Simulation summary

| crystal | symmetry | functional | remark | result |
|---|---|---|---|---|
| orthorhombic Ag2SnTeSe2 | No. 36 | r2SCAN+SOC | The undoped crystal's own electrons and holes change the coefficient by 10 μV/K or more up to 10¹⁸ per cm³ at 300 K, up to 10¹⁹ at 600 K and up to 10²⁰ at 900 K, and the second set's often at heavier doping and lower temperature too. Those values, of which some even have their sign reversed, hang on the gap, and on giving electrons and holes the same relaxation time. r2SCAN usually makes a gap too narrow. HSE06 gives these bands a gap of 0.63 eV | undoped conductivity over relaxation time (300 K) 0.032 ×10¹⁸ per Ω m s; undoped conductivity over relaxation time (600 K) 0.43 ×10¹⁸ per Ω m s; undoped conductivity over relaxation time (900 K) 1.2 ×10¹⁸ per Ω m s |
| KP | P212121 | HSE06+SOC | - | undoped conductivity over relaxation time (900 K) 0.00011 ×10¹⁸ per Ω m s |
| hexagonal ThRh2 | No. 194 | HSE06+SOC | - | undoped conductivity over relaxation time (300 K) 74 ×10¹⁸ per Ω m s; undoped conductivity over relaxation time (600 K) 79 ×10¹⁸ per Ω m s; undoped conductivity over relaxation time (900 K) 85 ×10¹⁸ per Ω m s |
| HgZn3Se4 | Pmn21 | HSE06+SOC | - | undoped conductivity over relaxation time (900 K) 0.00020 ×10¹⁸ per Ω m s |